Simulation summary

Cr2 Mn3 Ni1 O24 P6 (#1)
functional: r2SCAN+U
μ_Ni: 1.71 μB

Cs1 O7 P2 Ru1 (#5)
functional: DFT (r2SCAN)
μ_Ru: 0.63 μB

Hf6FeZn5 (Immm)
functional: DFT (r2SCAN)
μ_Fe: 1.77 μB

Ba2 Cs2 O6 Pu1 (#12)
functional: r2SCAN+U
μ_Pu: 2.19 μB

F7 K2 W1 (#15)
functional: r2SCAN+U
μ_W: 0.47 μB

Cu2 In1 Mn1 (#225)
functional: DFT (r2SCAN)
μ_Mn: 3.98 μB
μ_In: -0.04 μB

F6 Fe1 In1 Rb1 (#5)
functional: r2SCAN+U
μ_Fe: 3.50 μB

Ba2VI6 (P21/c)
functional: r2SCAN+U+rVV10
μ_V: 2.68 μB

SrCa2VF8 (P2/m)
functional: r2SCAN+U
μ_V: 2.33 μB

Li2 Mn1 O8 Rh3 (#166)
functional: r2SCAN+U
μ_Mn: 2.78 μB
μ_Rh: -0.19 μB